Calculated properties

CsNdO₂ (#194) | DFT-r2SCAN | volume of the unit cell (Z = 2): 162.1 Å³
LaPdAg₂ (#139) | DFT-r2SCAN | volume of the unit cell (Z = 2): 166.9 Å³ | volume per atom: 20.86 Å³
PtPdAuCd (#10) | PET-OMat-S (machine-learned potential) | volume of the unit cell: 68.19 Å³ | number of atoms in the cell: 4 | volume per atom: 17.05 Å³
Rb₂CdI₃Cl (#71) | DFT-PBEsol | volume of the unit cell: 556.4 Å³ | number of atoms in the cell: 14 | volume per atom: 39.74 Å³
CoNi2Zn (Fm-3m) | DFT-r2SCAN | volume of the unit cell: 181.3 Å³ | number of atoms in the cell: 16 | volume per atom: 11.33 Å³
CoNi₄Cu₃ (#156) | EAM (force field) | volume of the unit cell: 91.03 Å³ | number of atoms in the cell: 8
MgPb₇Se₈ (#12) | DFT-PBEsol | volume of the unit cell (Z = 2): 878.1 Å³
Cd₄MgSTe₄ (#160) | DFT-r2SCAN | volume of the unit cell (hexagonal axes, 30 atoms): 985.8 Å³
KGaOS (#25) | DFT-r2SCAN | volume of the unit cell (Z = 1): 81.86 Å³
NaGe(CO₃)(PO₄) (#11) | DFT-r2SCAN | volume of the unit cell (Z = 2): 266.9 Å³ | volume per atom: 12.13 Å³
CoPtO₃ (#65) | r²SCAN+U | volume of the unit cell: 220.2 Å³ | number of atoms in the cell: 20 | volume per atom: 11.01 Å³
Cu₂GeTe₂S (#36) | DFT-r2SCAN | volume of the unit cell: 570.2 Å³ | number of atoms in the cell: 24